r2SCAN predicts that SrEuCu2S2F2 (P4mm) has a F-site V_zz of 1.66 ×10²¹ V/m² and an EFG asymmetry parameter η at the F site of 0.53.
r2SCAN predicts that CaCoNiB2 (I-4m2) has a Ca-site V_zz of -2.82 ×10²¹ V/m², an EFG asymmetry parameter η at the Ca site of 0.00, a modulus of the calcium nuclear quadrupole coupling e²Qq/h of 2.79 MHz, a frequency of the uppermost Ca NQR line of 0.597 MHz, a Co-site V_zz of -0.45 ×10²¹ V/m² and an EFG asymmetry parameter η at the Co site of 0.00.
r2SCAN gives Hf2Si (I4/mcm) a Hf-site V_zz of -5.85 ×10²¹ V/m², an EFG asymmetry parameter η at the Hf site of 0.44, a modulus of the hafnium nuclear quadrupole coupling e²Qq/h of 477 MHz, a frequency of the uppermost Hf NQR line of 100 MHz, a Si-site V_zz of 4.33 ×10²¹ V/m² and an EFG asymmetry parameter η at the Si site of 0.00.
r2SCAN gives Sc2TiPd3 (Cmmm) a Sc-site V_zz of -0.95 ×10²¹ V/m², an EFG asymmetry parameter η at the Sc site of 0.92, a modulus of the scandium nuclear quadrupole coupling e²Qq/h of 5.07 MHz, a frequency of the uppermost Sc NQR line of 0.988 MHz, a Ti-site V_zz of 1.59 ×10²¹ V/m² and an EFG asymmetry parameter η at the Ti site of 0.18.